Computed values

compound	symmetry	system	theory	remark	result
Rb$_2$YScTe$_4$	P2/m, No. 10	nitrogen on the tellurium site ($\mathrm{N_{Te}}$), Wyckoff position 2m (0.24, 0, 0.7)	DD-RSH-CAM	further charges may be stable	transition level (+1/−1) above E$_v$ 0.13 eV; transition level (+1/−1) below E$_c$ 2.06 eV
sodium phosphide (10$\bar{1}$1) on potassium peroxide (110)	-	-	r2SCAN+rVV10	-	separation work 0.635 J m-2; shortest interfacial contact distance 2.23 angstrom; interfacial dipole shift 1.03 eV
Zr$_2$Se$_3$	C2/m, No. 12	-	r2SCAN+rVV10	-	plasma frequency for light polarized along a 3.71 eV; ω$_p$,b 4.11 eV; c-axis plasma frequency 3.11 eV; maximum directional plasma frequency ω$_p$,max 4.11 eV
MoCl$_5$	P$\bar{1}$, No. 2	-	hybrid DFT (HSE06)	-	maximum magnitude of the atomic-sphere moment μ(Mo) 0.67 Bohr magnetons
CaC2-type BaO$_2$	-	-	DFT (r2SCAN)	-	magnetization M 0.00 Bohr magnetons per atom
Mg$_2$TaN$_3$	Cmc2$_1$, No. 36	-	DFT (r2SCAN)	-	enthalpy of formation -1.27 eV atom⁻¹
Sr$_3$AlO	Pm$\bar{3}$m, No. 221	-	DFT (r2SCAN)	-	density of states within about 0.4 eV of the Fermi energy 0.665 states/eV per atom
quartz (SiO$_2$)	P3$_2$21, No. 154	-	DFT (r2SCAN)	-	explicit (electron-phonon) part of the temperature derivative of the energy gap at 300 K -0.74 meV/K; band gap ZPR at fixed lattice parameters -714 meV; phonon-induced band gap shift at 300 K (fixed lattice, including zero-point motion) -836 meV